Calculated properties

crystal & space group & system & theory & result \\
\hline
lanthanum dititanate pyrochlore & - & neutral missing Ti atom, 44-atom cell, from the pure elements & r2SCAN & defect formation energy 16.69 eV \\
YbRhH$_{3}$ & No. 221 & wavelength: 633, thickness: 10 & r2SCAN & redness a* 12; yellowness b* 53; chroma C* 54; share of sunlight that a flat surface absorbs 31 %; transmittance of daylight through a film 10 nm thick 78 %; width of the hyperbolic range of photon energy 0.00 eV \\